K2UO4 (space group I4/mmm), F on O's site, site 4e at 0 0 0.15; HSE06; transition level above valence band (+1/0) 2.28 eV; transition level below conduction band (+1/0) 1.64 eV
C28H32O4S2 (space group P-1); r²SCAN+rVV10; mean Bader basin volume (C) 9.1 Å³; mean Bader basin volume (H) 6.9 Å³; mean Bader basin volume (O) 16.0 Å³; mean Bader basin volume (S) 24.1 Å³
Ba6Pt2Au (space group P-31m); r²SCAN+rVV10; elastic constant (C11) 34.0 GPa; elastic constant (C12) 11.1 GPa; elastic constant (C13) 8.1 GPa; elastic constant (C33) 20.5 GPa; elastic constant (C44) 3.5 GPa; elastic constant (C15) 2.8 GPa
alpha-quartz SiO2 (space group P3221), Mg-on-Si substitution next to a Ga-on-Si substitution; r²SCAN; transition level above valence band (0/-1) 1.73 eV; transition level above valence band (-1/-2) 2.44 eV
Pna21 BiInO3(010) on Fd-3m MgRh2O4(110); r²SCAN+rVV10 with HSE06 band edges; valence offset (film less substrate) -0.78 eV
ZnScGaSe3Te (space group P1); GGA-PBEsol; mean electron mass 0.66 electron masses
wurtzite-derived Mg2SbN3, Al-on-Mg substitution; HSE06; transition level above valence band (+1/0) 2.66 eV; transition level below conduction band (+1/0) 0.04 eV
GdCr2Al20 (space group Fd-3m); r²SCAN; states at the Fermi level 0.42 per eV per atom
Li3Sc2TiS6 (space group C2/m); r²SCAN; largest spin moment within a sphere 0.74 μB
AgGaTe2 (space group I-42d), (110) in-plane biaxial strain of +3%; PET-OMat-S (machine-learned potential) (remark: without LO-TO splitting); top optical phonon 182 cm⁻¹
C6H22N4O16P4Zn4 (space group P-1); r²SCAN+rVV10; energy of formation -1.1 eV per atom
ordered ZnSe0.8S0.2 (space group R3m), (11-20)-oriented surface, Zn5Se4S-terminated, with Zn5Se4S beneath, from the bulk band edges; HSE06; surface electron affinity 3.8 eV
HgAlSI (space group P3m1); PET-MAD-S 1.6+D3(BJ) (machine-learned potential); bulk modulus 24 GPa
Be3Se2S (space group C2/m); sX-LDA; hole mass (harmonic mean over directions) 0.523 m_e
ordered BeTe0.6Se0.4 (space group I-4m2), Be self-interstitial; r²SCAN with HSE06 band edges (remark: further charges may be stable); transition level above valence band (+2/+1) 1.30 eV; transition level below conduction band (+2/+1) 1.35 eV; transition level above valence band (+1/0) 2.07 eV; transition level below conduction band (+1/0) 0.58 eV
Sr2Pd3AuBi4 (space group P-4m2); r²SCAN+rVV10; field gradient Vzz (Sr) -0.72 ×10²¹ V/m²; field gradient's asymmetry (Sr) 0.89; quadrupole coupling size (Sr) 5.27 MHz; highest NQR line (Sr) 0.819 MHz
K2Bi(IO3)5 (space group Aem2); r²SCAN; elastic constant (C44) 18.9 GPa; elastic constant (C55) 9.6 GPa; elastic constant (C66) 24.6 GPa
Cs2ZnAt4 (space group P21/m), vacant At site, Wyckoff position 4f (0.45, 0.51, 0.71); HSE06 (remark: further charges may be stable); transition level above valence band (+1/-1) 2.26 eV; transition level below conduction band (+1/-1) 0.80 eV
Y2NiB4O10 (space group P21/c), calculated at 300 K; r²SCAN+U; frequency below which heat is carried in 100 nm grains (50%) 116 cm-1; frequency below which heat is carried in 100 nm grains (90%) 361 cm-1
BaBiF5 (space group C2/c); r²SCAN; elastic constant (C11) 122 GPa; elastic constant (C12) 44.9 GPa; elastic constant (C13) 59.2 GPa; elastic constant (C22) 118 GPa; elastic constant (C23) 52.6 GPa; elastic constant (C33) 91.5 GPa
Sr2PtZn2 (space group C2/m); r²SCAN; elastic constant (C44) 19.3 GPa; elastic constant (C55) 17.4 GPa; elastic constant (C66) 16.7 GPa; elastic constant (C15) -2.0 GPa; elastic constant (C25) 6.1 GPa; elastic constant (C35) -3.3 GPa
BaSrMg2Sn2 (space group P-3m1); HSE06; theoretical band gap 0.0 eV
CuWO4 (space group P-1), (001)-oriented surface, terminated by a half layer of O, with WO2 beneath, from the bulk band edges; HSE06; surface electron affinity 5.3 eV
Fe2GeS4 (space group Pnma); r²SCAN (remark: without LO-TO splitting); top optical phonon 412 cm⁻¹
TiW7 (space group P4/mmm), (100)-oriented surface, TiW3-terminated, with 4 W beneath; r²SCAN; work function 4.8 eV
Li2PdO2 (space group Immm), N-on-O substitution; HSE06; transition level above valence band (+1/0) 0.03 eV; transition level below conduction band (+1/0) 3.17 eV; transition level above valence band (0/-1) 2.08 eV; transition level below conduction band (0/-1) 1.11 eV
VTaO4 (space group P2/c), neutral O self-interstitial, 24-atom simulation cell; r²SCAN+D3(BJ); net spin moment of the cell 6 μB; largest spin moment on one atom 1.529 μB
BaZn3ScGaO7 (space group P63mc); r²SCAN; mean Bader charge (Ba) 1.62 e; mean Bader charge (Zn) 1.26 e; mean Bader charge (Sc) 2.14 e; mean Bader charge (Ga) 1.88 e; mean Bader charge (O) -1.35 e
Sc2NS (space group R3m); GGA-PBEsol; volume 14 Å³ per atom
La2MgZnTe5 (space group Cmc21), interstitial H atom; HSE06; transition level above valence band (+1/-1) 0.69 eV; transition level below conduction band (+1/-1) 0.68 eV
ZrTa5B6 (space group C2/m); GGA-PBEsol; volume 12 Å³ per atom
FeCl2F2 (space group Cmmm); r²SCAN+U+rVV10; field gradient Vzz (Fe) -2.71 ×10²¹ V/m²; field gradient's asymmetry (Fe) 0.26; field gradient Vzz (Cl) 23.0 ×10²¹ V/m²; field gradient's asymmetry (Cl) 0.81; quadrupole coupling size (Cl) 45.5 MHz; highest NQR line (Cl) 25.1 MHz